r2SCAN predicts that RbAuH3 (I4/mmm) has a calculated smallest same-k valence-to-conduction gap with SOC of 2.60 eV.
r²SCAN+rVV10 predicts that C₁₂H₁₀Hg (P2₁/c, monoclinic) has a calculated smallest same-k valence-to-conduction gap with SOC of 4.10 eV.
r2SCAN gives Li1 Mg2 N4 Re1 (Pmn2₁, orthorhombic) a calculated smallest same-k valence-to-conduction gap with SOC of 3.20 eV.
r²SCAN+rVV10 predicts that Li2TlBr3 (P-4m2) has a calculated smallest same-k valence-to-conduction gap with SOC of 3.74 eV.
r²SCAN+rVV10 gives I6 K1 Li2 Y1 (R3, rhombohedral) a calculated smallest same-k valence-to-conduction gap with SOC of 3.45 eV.
r2SCAN predicts that BiWO4F (C2/m) has a calculated smallest same-k valence-to-conduction gap with SOC of 4.07 eV.
r2SCAN predicts that O6 Po1 Pt1 Sr1 (P312, trigonal) has a calculated smallest same-k valence-to-conduction gap with SOC of 1.48 eV.